First-principles data

HSE06 predicts that Cd on Ag's site in AgCdAlTe3 (Cm) has a (+/0) level relative to the valence band maximum of 1.30 eV and a (+/0) level's depth below the conduction band minimum of 0.02 eV.
r2SCAN+rVV10 gives BaSrVS4 (P2_1/m) an electron DOS effective mass of 2.7 m0, a N_c at 300 K of 1.1e+20 cm^-3, an E(next same-spin CB) − E(lowest CB) of 0.01 eV, an energy offset to the CBM of the other spin channel of 0.64 eV, a hole effective mass m_h* of 4.4 m0 and a valence-band density-of-states effective mass of 4.0 m0.
RPA+ on HSE06's orbitals predicts that Ni interstitial migration in diamond-cubic Si (q = 0) has a migration barrier in all three dimensions of 0.09 eV.
WC predicts that the neutral C interstitial (C_i) in Zr4NbN5 (R-3m) (30-atom cell, chemical potentials of the pure elements) (remark: doubtful: it includes the strain energy of another functional's geometry) has a formation energy E_f of 4.1 eV.
r2SCAN predicts that 25B2O3·38.5ZnO·33.3SiO2·3.2P2O5 glass (remark: a learned potential made the glass) has a total dielectric constant (electronic + ionic) of 5.93.
r2SCAN predicts that Ni9Be2Ge4 (I-42m) has a bulk modulus B_0 of 184 GPa.
HSE06 gives substitutional Mg on the Si site neighboring the H interstitial (Mg_Si–H_i) in β-Si3N4 (P6_3/m) a pair binding energy for Fermi level at the valence band maximum (positive = bound) of 0.63 eV, a pair binding energy for Fermi level in the middle of the gap (positive = bound) of 1.88 eV, a pair binding energy for Fermi level at the conduction band minimum (positive = bound) of -0.81 eV and a pair binding energy for neutral pair from neutral constituents (positive = bound) of 4.59 eV.
HSE06 predicts that substitutional Be on the La site (BeLa) in La40O60 glass (remark: this method failed its lab check; a learned potential made the glass) has a standard deviation of the (0/-1) trap level above E_V among sites of 0.28 eV.
r2SCAN gives Cu6CoGeS8 (F-43m) a Cu 3d electron count per atom (filled states) of 9.6, a band center ε_3d − E_F of occupied Cu states of -2.43 eV, a Co 3d electron count per atom (filled states) of 7.5, a band center ε_3d − E_F of occupied Co states of -2.70 eV, a Ge 4s electron count per atom (filled states) of 1.2 and a band center ε_4s − E_F of occupied Ge states of -10.67 eV.
r2SCAN gives Mg2Cr3VS8 (R-3m) an average volume per atom of 19 Å^3/atom.
r2SCAN gives YThBeAl2Si3 (P6_3mc) an average volume per atom of 20 Å^3/atom.
r2SCAN+D3(BJ) gives V substituting for Pt in PtS2O8 (C2/m) (1 in 4) a total spin magnetic moment of the cell of 1 Bohr magnetons and a largest atomic spin magnetic moment of 0.918 Bohr magnetons.